* monoclinic BiUS4 [P2/m, #10]: r²SCAN+rVV10 magnetic moment per formula unit 0.00 μB
* cubic Zr3H4 [Fd-3m, #227]: DFT-r2SCAN magnetic moment per formula unit 0.00 μB
* cubic Cu3WTe4 [P-43m, #215]: r²SCAN+rVV10 magnetic moment per formula unit 0.91 μB
* triclinic Ba4TaN4 [P-1, #2]: DFT-r2SCAN magnetic moment per formula unit 0.00 μB
* hexagonal SrBi2O(BO3)2 [P6_3, #173]: DFT-r2SCAN magnetic moment per formula unit 0.00 μB
* orthorhombic Mn3Co2RuGe6 [Cmmm, #65]: DFT-PBEsol (remark: another spin order may be lower) magnetic moment per formula unit 5.49 μB
* CsPd3HgS2 [R-3m]: DFT-r2SCAN magnetic moment per formula unit 0.00 μB
* monoclinic Ni2GeSi [P2_1/m, #11]: DFT-r2SCAN magnetic moment per formula unit 0.00 μB
* tetragonal ReAlSi [P4/nmm, #129]: r²SCAN+rVV10 magnetic moment per formula unit 0.00 μB
* orthorhombic Pt10CuNi [Imm2, #44]: DFT-r2SCAN (remark: another spin order may be lower) magnetic moment per formula unit 4.40 μB
* Mn2CuGa [P4/mmm]: DFT-r2SCAN (remark: other calculations of this phase find no net moment) magnetic moment per formula unit 7.48 μB
* cubic Lu4Pt7As6 [Im-3m, #229]: DFT-r2SCAN magnetic moment per formula unit 0.00 μB